First-principles data

BaSrCu3CmO7 (space group Pmm2) was studied in r2SCAN meta-GGA, where its cohesive energy equals 5.01 eV/atom, its states at Fermi level equals 0.28 per eV per atom, its unenhanced Sommerfeld coefficient equals 0.81 ×10⁻⁴ k_B/K per atom, its density equals 7.54 g/cm³, its net moment equals 0.00 μB per formula unit and its formation energy with spin-orbit coupling equals -1.998 eV/atom.
Np2PH2Se (space group P-3m1) was studied in r2SCAN meta-GGA, where its cohesive energy equals 4.44 eV/atom, its states at Fermi level equals 0.41 per eV per atom, its unenhanced Sommerfeld coefficient equals 5.76 mJ/(mol K²), its density equals 9.69 g/cm³ and its formation energy with spin-orbit coupling equals -1.199 eV/atom.
La5Ca (space group P4/mmm) was studied in r2SCAN meta-GGA, where its cohesive energy equals 3.63 eV/atom, its states at Fermi level equals 1.02 per eV per atom, its unenhanced Sommerfeld coefficient equals 14.46 mJ/(mol K²) and its density equals 5.16 g/cm³.
Within r2SCAN meta-GGA, GaIn2 (space group I4/mcm) is found to have a cohesive energy of 2.50 eV/atom, a states at Fermi level of 0.39 per eV per atom, an unenhanced Sommerfeld coefficient of 2.76 mJ/(mol K²) and a density of 6.96 g/cm³.
BiGa6In12 (space group P-1) was studied in r2SCAN meta-GGA, where its cohesive energy equals 2.49 eV/atom, its states at Fermi level equals 0.40 per eV per atom, its unenhanced Sommerfeld coefficient equals 18.1 mJ/(mol K²), its density equals 6.94 g/cm³ and its formation energy with spin-orbit coupling equals 0.042 eV/atom.
Within r2SCAN meta-GGA, SnYb2 (space group P63/mmc) is found to have a cohesive energy of 3.17 eV/atom, a states at Fermi level of 0.73 per eV per atom, an unenhanced Sommerfeld coefficient of 5.19 mJ/(mol K²), a density of 9.19 g/cm³ and a formation energy with spin-orbit coupling of -0.722 eV/atom.
Within r2SCAN meta-GGA, In2Sn (space group Fm-3m) is found to have a cohesive energy of 2.63 eV/atom, a states at Fermi level of 0.22 per eV per atom, an unenhanced Sommerfeld coefficient of 1.53 mJ/(mol K²), a density of 6.26 g/cm³ and a formation energy with spin-orbit coupling of 0.055 eV/atom.
YbCmO4 (space group R-3m) was studied in r2SCAN meta-GGA, where its cohesive energy equals 5.76 eV/atom, its states at Fermi level equals 0.69 per eV per atom, its unenhanced Sommerfeld coefficient equals 1.96 ×10⁻⁴ k_B/K per atom, its density equals 10.71 g/cm³, its net moment equals 4 μB per formula unit and its formation energy with spin-orbit coupling equals -2.964 eV/atom.
ZnCo2Y5 (space group I4/mcm) was studied in r2SCAN meta-GGA, where its cohesive energy equals 4.05 eV/atom, its states at Fermi level equals 0.77 per eV per atom, its unenhanced Sommerfeld coefficient equals 14.48 mJ/(mol K²) and its density equals 5.42 g/cm³.
In5Al (space group Cm) was studied in r2SCAN meta-GGA, where its cohesive energy equals 2.53 eV/atom, its states at Fermi level equals 0.43 per eV per atom, its unenhanced Sommerfeld coefficient equals 6.12 mJ/(mol K²) and its density equals 6.61 g/cm³.
Within r2SCAN meta-GGA, ScY6La5 (space group C2/m) is found to have a cohesive energy of 3.98 eV/atom, a states at Fermi level of 1.00 per eV per atom, an unenhanced Sommerfeld coefficient of 28.2 mJ/(mol K²) and a density of 5.07 g/cm³.
Within r2SCAN meta-GGA, SnIn3Mg (space group P21/c) is found to have a cohesive energy of 2.45 eV/atom, a states at Fermi level of 0.40 per eV per atom, an unenhanced Sommerfeld coefficient of 4.75 mJ/(mol K²), a density of 6.31 g/cm³ and a formation energy with spin-orbit coupling of -0.012 eV/atom.
Al5V4Ti (space group P4/mmm) was studied in r2SCAN meta-GGA, where its cohesive energy equals 4.45 eV/atom, its states at Fermi level equals 0.49 per eV per atom, its unenhanced Sommerfeld coefficient equals 11.6 mJ/(mol K²) and its density equals 4.35 g/cm³.
Within r2SCAN meta-GGA, Nb4WMn5 (space group P4/mmm) is found to have a cohesive energy of 4.91 eV/atom, a states at Fermi level of 0.37 per eV per atom, an unenhanced Sommerfeld coefficient of 8.8 mJ/(mol K²), a density of 9.85 g/cm³ and a formation energy with spin-orbit coupling of 0.075 eV/atom.
In experiments on Bi4Te3 (pilsenite, R-3m), the density is 8.45 g/cm³. Bi4Te3 (space group R-3m) was studied in r2SCAN+rVV10, where its cohesive energy equals 2.72 eV/atom, its states at Fermi level equals 0.04 per eV per atom, its unenhanced Sommerfeld coefficient equals 0.70 mJ/(mol K²), its density equals 8.24 g/cm³ and its formation energy with spin-orbit coupling equals -0.144 eV/atom.
When PtCe (Cmcm) is measured, the Sommerfeld coefficient is 100 mJ/(mol K²) (CrB type, low-temperature value, magnetically ordered state) and the formation enthalpy is -207.6 kJ/mol (298 K, high temperature calorimetry). PtCe (space group Cmcm) was studied in r2SCAN meta-GGA, where its cohesive energy equals 6.03 eV/atom, its states at Fermi level equals 1.84 per eV per atom, its unenhanced Sommerfeld coefficient equals 8.66 mJ/(mol K²), its density equals 11.54 g/cm³ and its formation energy with spin-orbit coupling equals -1.184 eV/atom.
Within r2SCAN meta-GGA, NiIn5 (space group Pmma) is found to have a cohesive energy of 2.85 eV/atom, a states at Fermi level of 0.36 per eV per atom, an unenhanced Sommerfeld coefficient of 5.10 mJ/(mol K²) and a density of 7.87 g/cm³.
Within r2SCAN meta-GGA, SnP2 (space group Pa-3) is found to have a cohesive energy of 3.38 eV/atom, a states at Fermi level of 0.19 per eV per atom, an unenhanced Sommerfeld coefficient of 1.35 mJ/(mol K²), a density of 4.75 g/cm³ and a formation energy with spin-orbit coupling of -0.034 eV/atom.
Within r2SCAN meta-GGA, Ga2In3Mg (space group C2/m) is found to have a cohesive energy of 2.44 eV/atom, a states at Fermi level of 0.37 per eV per atom, an unenhanced Sommerfeld coefficient of 5.16 mJ/(mol K²) and a density of 6.14 g/cm³.
NpTe2 (space group P4/nmm) was studied in r2SCAN+rVV10, where its cohesive energy equals 4.52 eV/atom, its states at Fermi level equals 0.20 per eV per atom, its unenhanced Sommerfeld coefficient equals 1.41 mJ/(mol K²), its density equals 9.09 g/cm³ and its formation energy with spin-orbit coupling equals -1.139 eV/atom.
ordered In2.5Ga0.5Sn (space group Pbam) was studied in r2SCAN meta-GGA, where its cohesive energy equals 2.59 eV/atom, its states at Fermi level equals 0.47 per eV per atom, its unenhanced Sommerfeld coefficient equals 4.40 mJ/(mol K²), its density equals 7.15 g/cm³ and its formation energy with spin-orbit coupling equals 0.083 eV/atom.
Within r2SCAN meta-GGA, Pu2NpY3N6 (space group C2/m) is found to have a cohesive energy of 6.09 eV/atom, a states at Fermi level of 0.20 per eV per atom, an unenhanced Sommerfeld coefficient of 5.6 mJ/(mol K²), a density of 9.96 g/cm³ and a formation energy with spin-orbit coupling of -1.776 eV/atom.
V4CrMn5 (space group P4/mmm) was studied in r2SCAN meta-GGA, where its cohesive energy equals 4.02 eV/atom, its states at Fermi level equals 0.55 per eV per atom, its unenhanced Sommerfeld coefficient equals 13.0 mJ/(mol K²) and its density equals 6.52 g/cm³.
Within r2SCAN meta-GGA, Zn2Cu3V (space group P4/mmm) is found to have a cohesive energy of 3.26 eV/atom, a states at Fermi level of 0.44 per eV per atom, an unenhanced Sommerfeld coefficient of 6.24 mJ/(mol K²) and a density of 8.21 g/cm³.
Within r2SCAN meta-GGA, Ru4V3Nb (space group P4/mmm) is found to have a cohesive energy of 6.02 eV/atom, a states at Fermi level of 0.83 per eV per atom, an unenhanced Sommerfeld coefficient of 15.68 mJ/(mol K²) and a density of 9.62 g/cm³.
Within r2SCAN meta-GGA, Zn2CoTi (space group Pmmn) is found to have a cohesive energy of 3.29 eV/atom, a states at Fermi level of 0.41 per eV per atom, an unenhanced Sommerfeld coefficient of 3.88 mJ/(mol K²) and a density of 7.41 g/cm³.
Within r2SCAN meta-GGA, Ru3V2Nb (space group P4/mmm) is found to have a cohesive energy of 6.10 eV/atom, a states at Fermi level of 0.70 per eV per atom, an unenhanced Sommerfeld coefficient of 9.90 mJ/(mol K²) and a density of 9.69 g/cm³.
VGaAl (space group I4/mmm) was studied in r2SCAN meta-GGA, where its cohesive energy equals 3.95 eV/atom, its states at Fermi level equals 0.36 per eV per atom, its unenhanced Sommerfeld coefficient equals 2.52 mJ/(mol K²) and its density equals 5.37 g/cm³.
Ag4Ce3Ge4 (space group Immm) was studied in r2SCAN meta-GGA, where its cohesive energy equals 4.10 eV/atom, its states at Fermi level equals 0.44 per eV per atom, its unenhanced Sommerfeld coefficient equals 11.3 mJ/(mol K²) and its density equals 7.98 g/cm³.
SrRh2Zn (space group R-3m) was studied in r2SCAN meta-GGA, where its cohesive energy equals 3.88 eV/atom, its states at Fermi level equals 0.64 per eV per atom, its unenhanced Sommerfeld coefficient equals 6.08 mJ/(mol K²) and its density equals 6.72 g/cm³.
Within r2SCAN meta-GGA, TiP4 (space group C2/c) is found to have a cohesive energy of 4.13 eV/atom, a states at Fermi level of 0.36 per eV per atom, an unenhanced Sommerfeld coefficient of 4.20 mJ/(mol K²) and a density of 3.29 g/cm³.
GaIn11Ba (space group C2/m) was studied in r2SCAN meta-GGA, where its cohesive energy equals 2.54 eV/atom, its states at Fermi level equals 0.44 per eV per atom, its unenhanced Sommerfeld coefficient equals 13.5 mJ/(mol K²) and its density equals 6.82 g/cm³.